Calculated properties

* tetragonal GdRh2B2C (No. 139), 155Gd Mössbauer spectroscopy: DFT-r2SCAN isomer shift against a source in SmPd3 (Gd) 0.59 mm/s, quadrupole coupling (Gd) 0.46 mm/s, field gradient Vzz (Gd) 1.04 ×10²¹ V/m², field gradient's asymmetry (Gd) 0.00